Computed values

With r2SCAN, we obtain for Co3Ni4 [I4/mmm] an average vacancy-set energy of 1.64 eV.